{"formula": "Y4Zr2CN5", "sg": "C2/m", "xc": "PBEsol", "cell volume V (Z = 2) [Å³]": 325.9}
{"formula": "Nb13Au3", "sg": "Pmmm", "xc": "r2SCAN", "volume of the unit cell (16 atoms) [Å³]": 286.6, "volume per atom [Å³]": 17.91}
{"formula": "CSiO4", "sg": "P6_3", "xc": "PET-OMat-S (machine-learned potential)", "unit cell volume (Z = 2) [Å³]": 141.7}
{"formula": "Mg4Zn3CdS8", "sg": "P1", "xc": "PBEsol", "volume of the conventional unit cell [Å³]": 344.3, "number of atoms in the cell": 16}
{"formula": "PdNi3Si4", "sg": "Pm", "xc": "GFN1-xTB (tight binding)", "remark": "doubtful: it relaxed to a cell whose proportions differ from the given one's by over 8%", "unit-cell volume [Å³]": 114.8, "number of atoms in the cell": 8, "volume per atom [Å³]": 14.36}
{"formula": "ZrTiAg2Cu2In2", "sg": "P-4m2", "xc": "vdW-DF3-opt2", "volume of the unit cell (8 atoms) [Å³]": 136.9}
{"formula": "cadmium selenide", "sg": "R3m", "xc": "Stillinger-Weber (force field)", "conventional cell volume (hexagonal axes, 30 atoms) [Å³]": 830.4, "volume per atom [Å³]": 27.68}
{"formula": "MgMo2O4", "sg": "Fd-3m", "xc": "r2SCAN+SOC", "unit-cell volume (56 atoms) [Å³]": 619.1, "volume per atom [Å³]": 11.06}